Computed values

compound	space group	functional	result
Sc4O	Pm-3m	r²SCAN	energy above hull (E_hull) 88 meV atom⁻¹; cohesive energy Ec 4.99 eV atom⁻¹; electronic density of states at the Fermi level N(EF) 0.60 per eV per atom; Sommerfeld parameter γ from the bare DOS at EF 7.05 mJ/(mol K²); ρ_calc 3.41 g/cc
ZrMnZn11	C2/m	r²SCAN	energy above hull (E_hull) 23 meV atom⁻¹; cohesive energy Ec 2.08 eV atom⁻¹; electronic density of states at the Fermi level N(EF) 0.25 per eV per atom; Sommerfeld parameter γ from the bare DOS at EF 7.7 mJ/(mol K²); ρ_calc 7.52 g/cc
ZrTiPd4	Cmcm	r²SCAN	energy above hull (E_hull) 94 meV atom⁻¹; cohesive energy Ec 5.12 eV atom⁻¹; electronic density of states at the Fermi level N(EF) 0.69 per eV per atom; Sommerfeld parameter γ from the bare DOS at EF 9.78 mJ/(mol K²); ρ_calc 9.76 g/cc
NiIr2F9	P321	r2SCAN+U	energy above hull (E_hull) 56 meV atom⁻¹; electronic density of states at the Fermi level N(EF) 0.28 per eV per atom; Sommerfeld parameter γ from the bare DOS at EF 8.0 mJ/(mol K²); ρ_calc 6.64 g/cc; SOC-corrected formation energy -1.773 eV atom⁻¹
Hf5S8	R-3m	r²SCAN	energy above hull (E_hull) 0.0 meV atom⁻¹; cohesive energy Ec 6.04 eV atom⁻¹; electronic density of states at the Fermi level N(EF) 0.31 per eV per atom; Sommerfeld parameter γ from the bare DOS at EF 9.5 mJ/(mol K²); ρ_calc 7.20 g/cc; SOC-corrected formation energy -1.772 eV atom⁻¹
BaSr3Ni	Pm-3m	r²SCAN	energy above hull (E_hull) 77 meV atom⁻¹; cohesive energy Ec 2.36 eV atom⁻¹; electronic density of states at the Fermi level N(EF) 0.69 per eV per atom; Sommerfeld parameter γ from the bare DOS at EF 8.15 mJ/(mol K²); ρ_calc 3.37 g/cc
CaAuInGa	Amm2	r²SCAN	energy above hull (E_hull) 27 meV atom⁻¹; cohesive energy Ec 3.30 eV atom⁻¹; electronic density of states at the Fermi level N(EF) 0.26 per eV per atom; Sommerfeld parameter γ from the bare DOS at EF 2.48 mJ/(mol K²); ρ_calc 8.10 g/cc; SOC-corrected formation energy -0.628 eV atom⁻¹
TiCu2Zn4	Cmmm	r²SCAN	energy above hull (E_hull) 94 meV atom⁻¹; cohesive energy Ec 2.72 eV atom⁻¹; electronic density of states at the Fermi level N(EF) 0.32 per eV per atom; Sommerfeld parameter γ from the bare DOS at EF 5.25 mJ/(mol K²); ρ_calc 7.60 g/cc